LiNb$_{15}$N$_{16}$ (Fmm2, orthorhombic) was studied in DFT (r2SCAN), where its cell volume (Z = 4) equals 1352 Å³.
Within r2SCAN+U, KCr$_2$F$_6$ (Cm, monoclinic) is found to have a cell volume of 508.7 Å³, a number of formula units Z of 4 and a volume per atom of 14.13 Å³.
Within DFT (r2SCAN), LiPd7 (Fm-3m) is found to have a cell volume of 466.6 Å³ and a number of atoms in the cell of 32.
Mg$_4$CdO$_5$ (R$\bar{3}$m, rhombohedral) was studied in DFT (PBE), where its cell volume (hexagonal axes) equals 311.5 Å³, its number of atoms in the cell equals 30 and its volume per atom equals 10.38 Å³.
Within DFT (PBE), Mg$_6$CuS$_7$ (R$\bar{3}$m, rhombohedral) is found to have a cell volume (hexagonal axes, 42 atoms) of 732.1 Å³.
K$_3$CrS$_2$F$_4$ (P$\bar{1}$, triclinic) was studied in r2SCAN+rVV10, where its cell volume (10 atoms) equals 192.7 Å³ and its volume per atom equals 19.27 Å³.
Within DFT (PBEsol), Ti$_5$Pb (Cmmm, orthorhombic) is found to have a cell volume of 212.0 Å³, a number of formula units Z of 2 and a volume per atom of 17.66 Å³.
PtAuNi2Si2 (P3m1) was studied in PET-OMat-S (machine-learned potential), where its cell volume equals 85.44 Å³, its number of formula units Z equals 1 and its volume per atom equals 14.24 Å³.
Within DFT (PBEsol), GaAl$_3$N$_4$ (C2/m, monoclinic) is found to have a cell volume of 323.5 Å³, a number of formula units Z of 4 and a volume per atom of 10.11 Å³.
MgHg$_2$ (I4/mmm, tetragonal) was studied in DFT (PBE), where its cell volume equals 136.6 Å³ and its number of formula units Z equals 2.
Within DFT (PBEsol), NaAg$_2$AlF$_6$ (R$\bar{3}$, rhombohedral) is found to have a cell volume (hexagonal axes) of 375.2 Å³ and a number of atoms in the cell of 30.
In$_4$B$_4$P$_2$Sb$_5$As (Fmm2, orthorhombic) was studied in DFT (PBEsol), where its cell volume (64 atoms) equals 1439 Å³ and its volume per atom equals 22.49 Å³.
Within DFT (r2SCAN), Cs$_2$Rb$_2$KCuSb$_2$ (R$\bar{3}$m, rhombohedral) is found to have a cell volume (hexagonal axes, Z = 3) of 989.2 Å³ and a volume per atom of 41.22 Å³.
Ba$_4$Tl$_3$InSb$_4$ (Cm, monoclinic) was studied in optPBE-vdW, where its cell volume equals 954.0 Å³ and its number of atoms in the cell equals 24.
Tl$_3$Ce$_3$NpSe$_8$ (R$\bar{3}$m, rhombohedral) was studied in r2SCAN+rVV10, where its cell volume (hexagonal axes) equals 1461 Å³ and its number of formula units Z equals 3.
NaCl-type lanthanum monobismuthide was studied in r2SCAN+rVV10, where its cell volume equals 290.9 Å³ and its number of formula units Z equals 4.
CuAl3As2Te2 (P-4m2) was studied in r2SCAN+rVV10, where its cell volume (Z = 1) equals 198.2 Å³.
InAl$_4$P$_2$As$_3$ (R3m, rhombohedral) was studied in DFT (PBEsol), where its cell volume (hexagonal axes) equals 685.9 Å³ and its number of formula units Z equals 3.
lead zirconate titanate 50/50 (Pb$_2$ZrTiO$_6$) (P4mm, tetragonal) was studied in DFT (PBEsol), where its cell volume equals 135.2 Å³ and its number of atoms in the cell equals 10.
Sr$_3$ZrFeRuO$_9$ (P3m1, trigonal) was studied in DFT (r2SCAN) (remark: doubtful), where its cell volume (15 atoms) equals 183.9 Å³.
LaIr$_2$Zn$_4$ (P4$_2$/mnm, tetragonal) was studied in DFT (r2SCAN), where its cell volume equals 241.2 Å³ and its number of formula units Z equals 2.
copper indium disulfide (CuInS$_2$) (P3m1, trigonal) was studied in DFT (PBE), where its cell volume (4 atoms) equals 88.56 Å³.
Within PET-OMat-S (machine-learned potential), TaTiNi2 (P4/mmm) is found to have a cell volume of 56.30 Å³, a number of atoms in the cell of 4 and a volume per atom of 14.07 Å³.
La$_2$CuInSe$_3$S$_2$ (Cmc2$_1$, orthorhombic) was studied in r2SCAN+rVV10, where its cell volume (Z = 4) equals 823.7 Å³.